Computed values

We ran DFT (r2SCAN) on CaZnIn₄ intermetallic (space group Cmcm, no. 63) and found that its bandwidth of hyperbolic dispersion is 0.00 eV and its interband ε2 averaged over 800–2500 nm is 65. We ran DFT (r2SCAN) on Ag₂S₂O₇ (space group P-1, no. 2) and found that its hull distance is 0.0 meV/atom, its E_coh is 3.95 eV/atom and its theoretical density is 4.56 g/cm3.